DFT results

- Ni8RhSe8 (Fm-3m): DFT-HSE06 magnitude of the largest Ni magnetic moment within atomic spheres 0.81 μ_B, magnitude of the largest Rh magnetic moment within atomic spheres 0.27 μ_B